{"compound": "MnNi₅Ga₄", "space_group": "P4/mmm", "method": "SevenNet-0 (machine-learned potential)", "remark": "doubtful: it relaxed to a cell whose proportions differ from the given one's by over 8%", "conventional cell volume [Å³]": 124.7, "number of atoms in the cell": 10}
{"compound": "YScZnAg", "space_group": "F-43m", "method": "PBEsol", "conventional cell volume (16 atoms) [Å³]": 330.8, "volume per atom [Å³]": 20.67}
{"compound": "Ba₁₂Pd₅O₂", "space_group": "C2/m", "method": "r2SCAN", "conventional cell volume [Å³]": 1393, "number of atoms in the cell": 38}
{"compound": "La₃Ag", "space_group": "R3̄c", "method": "r2SCAN+rVV10", "conventional cell volume (hexagonal axes, 24 atoms) [Å³]": 775.7}